* BaAg2SiSe4 (I-42m): r2SCAN+rVV10 volume 25.7 Å³ per atom